Calculated properties

| Crystal | Space group | Theory | Result |
|---|---|---|---|
| CsCuC2 | P4/mmm | LDA+SOC | cell volume V 103.7 Å³; number of formula units Z 1; volume per atom 25.91 Å³ |
| lanthanum scandate | P3m1, trigonal | PBEsol | cell volume V 67.77 Å³; number of atoms in the cell 5 |
| PdAg₂ | I4/mmm, tetragonal | r2SCAN+SOC | cell volume V (Z = 2) 98.30 Å³ |
| GaAl₂BN₄ | Fmm2, orthorhombic | PBE | cell volume V (64 atoms) 616.9 Å³ |